Calculated properties

PdSeO3 (C2/m), at 600 K / r²SCAN+rVV10 / cubic force at classical thermal amplitudes (% of harmonic) 22 / Γ_4ph as a percentage of Γ_total for heat-carrying phonons 29 / percentage contribution of tunneling to thermal conductivity 16
Ti2VC3 (Immm) / r2SCAN meta-GGA / interband ε_2 at 3 eV 19 / interband ε_2 at 5 eV 11
TaNbFe2Sb2 (Pm) / r2SCAN meta-GGA / calculated lowest direct bandgap 1.03 eV / calculated band-gap energy (incl. SOC) 0.83 eV
Hf2ZrSnS7Te (Pm), (2,2) superlattice / r²SCAN+D3(BJ) / mean atomic volume 23.9 Å^3/atom
Mn2PS6 (P-31m) / HSE06 hybrid DFT / calculated lowest direct bandgap 0.36 eV
PbPO2Br (I4mm) / HSE12s / calculated band gap 1.44 eV
LiTl(110) grown on VN(100) / r²SCAN+rVV10 / interfacial work of separation 1.13 J/m2 / closest atomic contact across the interface 2.04 Å / contact potential difference Φ(LiTl) − Φ(VN) -0.120 eV
Cs3NbTe2S2 (Fmm2) / r²SCAN+rVV10 / bulk modulus K 14 GPa
Bi2Sn2Te2S3 (P-3m1) / r²SCAN+rVV10 / formation energy -0.38 eV/atom
Mn3FeGe4 (R3), double counting: fixed, bands: pbesol, kelvin: 300 / PBEsol+DMFT at 300 K with a fixed double counting, paramagnetic / charge gap of the paramagnetic DMFT solution 0.0 eV / DMFT mass enhancement 5.49 / Sommerfeld constant per formula unit calculated within DMFT 165.6 mJ/(mol K²) / largest long-lived local moment along one axis in paramagnetic DMFT 1.77 Bohr magnetons / largest unscreened (instantaneous) local moment along one axis within DMFT 2.61 Bohr magnetons
MnGe3I8 (R-3m) / r²SCAN+U+rVV10 / mean Bader basin volume V_Bader of Mn 13.8 Å3 / mean Bader basin volume V_Bader of Ge 19.1 Å3 / mean Bader basin volume V_Bader of I 44.0 Å3
NiSi2(111) grown on TeO2(110) / r²SCAN+rVV10 / closest atomic contact across the interface 1.65 Å / interface dipole potential step ΔV 0.98 eV
In0.1875Al0.125Ga0.6875As/In0.4375Ga0.5625As0.8125P0.1875 heterojunction on GaAs(001) / HSE06+SOC / conduction band offset (In0.4375Ga0.5625As0.8125P0.1875 relative to In0.1875Al0.125Ga0.6875As) -0.194 eV / valence band offset (In0.1875Al0.125Ga0.6875As relative to In0.4375Ga0.5625As0.8125P0.1875) -0.0503 eV / calculated E_g(In0.1875Al0.125Ga0.6875As) 1.23 eV / calculated E_g(In0.4375Ga0.5625As0.8125P0.1875) 0.985 eV
(001) CsNaMoO4·2H2O surface (P2_12_12_1), outermost layer Na, subsurface O, from the bulk band edges / r2SCAN meta-GGA / surface ionization potential 6.54 eV
LiBeN (P2_1/c) / r2SCAN meta-GGA / main component V_zz of the EFG tensor at Li 0.22 ×10²¹ V/m² / Li quadrupolar asymmetry parameter η_Q 0.84 / magnitude of the Li quadrupole coupling constant 0.210 MHz / highest NQR transition frequency for Li 0.117 MHz / main component V_zz of the EFG tensor at Be 1.19 ×10²¹ V/m² / Be quadrupolar asymmetry parameter η_Q 0.22
(100) Y5ScMg4 surface (P4/mmm), outermost layer Sc0.5Mg1.5 (out of ScMg4), subsurface 5 Y and, on the other side, outermost layer Sc0.5Mg2.5 (out of ScMg4), subsurface 5 Y / r2SCAN meta-GGA / surface energy averaged over both terminations 1.06 J/m2 / average isotropic surface stress (positive = tensile) 1.2 N/m